DFT results

Q: What does r²SCAN+rVV10 with HSE06 band edges give for Fm-3m LiI(110) on I-42d AgGaSe2(101)?
A: The VBO (LiI relative to AgGaSe2) is -0.88 eV and the CBO (LiI relative to AgGaSe2) is 2.69 eV.

Q: What does r²SCAN+rVV10 give for tetragonal Ga2AsP (001) [zincblende (100)] on a cubic ZnSe (100) substrate, lattice match 2 (remark: not checked against measurements)?
A: The VBO (Ga2AsP relative to ZnSe) is 0.25 eV and the CBO (Ga2AsP relative to ZnSe) is -0.13 eV.